First-principles data

Compound & Space group & Theory & Calculated Eg (direct) [eV] \\
\hline
ordered Sr0.5Ba0.5TiN2 & P4mm & r²SCAN & 1.205 \\